Computed values

Calculations on SrZnGe (P6₃/mmc) with HSE06 hybrid DFT yield a calculated band gap of 0.0 eV.